Simulation summary

rosiaite-type CaSb2O6 was studied in r2SCAN, where its unit cell volume equals 120.4 Å³ and its number of atoms in the cell equals 9.
Within r²SCAN+rVV10, cubic CsCdCl3 (space group Pm-3m) is found to have a volume of the conventional unit cell of 142.1 Å³, a number of formula units Z of 1 and a volume per atom of 28.41 Å³.
Within revPBE, rock-salt ZrN is found to have a cell volume of 97.85 Å³ and a number of atoms in the cell of 8.
tetragonal SrPt2ZnCd (space group I-4m2) was studied in PBEsol, where its cell volume V equals 207.5 Å³, its number of atoms in the cell equals 10 and its volume per atom equals 20.75 Å³.
Within r²SCAN+rVV10, orthorhombic Ba3Cu (space group Cmcm) is found to have a unit cell volume of 751.2 Å³ and a number of formula units Z of 4.
NbZr3Ti2N6 (space group P-3m1) was studied in PBEsol, where its unit cell volume (12 atoms) equals 128.9 Å³.
Within PET-OMat-S (machine-learned potential), Pt2NiRu3 (space group R3m) is found to have a cell volume V (hexagonal axes, 18 atoms) of 299.5 Å³.
rhombohedral GaInAsSb (space group R3m) was studied in PBE, where its volume of the unit cell (hexagonal axes) equals 359.3 Å³ and its number of formula units Z equals 3.
trigonal Zn3SSe2 (space group P3m1) was studied in r2SCAN, where its unit cell volume equals 260.2 Å³, its number of atoms in the cell equals 12 and its volume per atom equals 21.68 Å³.
Within PBEsol, hexagonal Ca6Pd2Zn (space group P-62m) is found to have a conventional cell volume (Z = 1) of 244.2 Å³.
Within PBEsol, α-Al is found to have a volume of the conventional unit cell (4 atoms) of 64.89 Å³.
BVC2 (space group P63mc) was studied in PET-OMat-S (machine-learned potential), where its unit cell volume (8 atoms) equals 72.54 Å³.
tetragonal TiAg (space group P4/nmm) was studied in PBEsol, where its volume of the conventional unit cell equals 65.54 Å³ and its number of atoms in the cell equals 4.
Within HSE06, tetragonal SrRhCoSn2 (space group P4/nmm) is found to have a volume of the unit cell (Z = 2) of 208.5 Å³.
Within r2SCAN, rhombohedral CaTiSe2 (space group R-3m) is found to have a volume of the conventional unit cell (hexagonal axes) of 269.4 Å³ and a number of formula units Z of 3.
monoclinic Be2ZnSe3 (space group Cc) was studied in HSE06, where its unit cell volume (24 atoms) equals 452.8 Å³.